Calculated properties

| formula | symmetry | method | result |
|---|---|---|---|
| EuIF | Pnma | r2SCAN+rVV10 | volume of the unit cell (Z = 4) 317.3 Å³ |
| ReWMo2P4As4 | P1 | DFT (PBEsol) | volume of the unit cell 186.3 Å³; number of formula units Z 1 |
| Zr2Ga3Al3 | Pmmm | r2SCAN meta-GGA | volume of the unit cell (8 atoms) 135.8 Å³ |
| silicon-I | - | DFT-LDA | volume of the unit cell (8 atoms) 156.5 Å³; volume per atom 19.57 Å³ |
| FeNi2 | P-3m1 | MACE-MPA-0 (machine-learned potential) | volume of the unit cell (3 atoms) 33.84 Å³; volume per atom 11.28 Å³ |
| Pb2CdZnSe4 | Pm | PET-MAD-S 1.6 (machine-learned potential) | volume of the unit cell 253.2 Å³; number of formula units Z 1 |
| Rb2LiLuSb2 | P-4m2 | r2SCAN meta-GGA | volume of the unit cell 212.3 Å³; number of atoms in the cell 6; volume per atom 35.39 Å³ |
| Zr4N5 | C2/m | r2SCAN meta-GGA | volume of the unit cell (18 atoms) 237.8 Å³ |
| Al4Si2SeS | P1 | HSE06 hybrid DFT | volume of the unit cell 361.0 Å³; number of atoms in the cell 16 |
| Ta2Se5 | Pmmn | r2SCAN+D3(BJ) | volume of the unit cell 447.2 Å³; number of formula units Z 2 |
| AgCoNiAl3 | P3m1 | DFT (PBE) | volume of the unit cell 80.45 Å³; number of formula units Z 1 |
| C4H6O2 | P21/c | r2SCAN+D3(BJ)-ATM | volume of the unit cell 433.3 Å³; number of atoms in the cell 48 |
| Pt2CoNiSi8 | R3m | DFT (PBE) | volume of the unit cell (hexagonal axes, Z = 3) 529.9 Å³ |
| NaCoZr2F11 | C2/m | r2SCAN+U | volume of the unit cell 428.7 Å³; number of atoms in the cell 30 |
| Al3NPAs | P3m1 | DFT-LDA | volume of the unit cell 104.0 Å³; number of formula units Z 1; volume per atom 17.33 Å³ |
| Li2CrH4 | I4/mmm | r2SCAN meta-GGA | volume of the unit cell 137.1 Å³; number of atoms in the cell 14 |